Simulation summary

Ba2Al2S5 (space group C2/c)
functional: r²SCAN+rVV10
hydrostatic pressure coefficient of the energy gap: -40.7 meV/GPa
calculated hydrostatic deformation potential of the gap (dE_g/dlnV): 1.59 eV
calculated dE_g^dir/d ln V: 1.44 eV
bulk modulus (K): 39.0 GPa

VSe5 (space group Cmcm), at T = 300 K
functional: r²SCAN+rVV10
3rd-order/2nd-order force ratio in percent for thermal displacements with classical statistics: 17
four-phonon percentage of the total scattering rate of heat-carrying phonons: 7
Wigner coherence term as a percentage of total κL: 3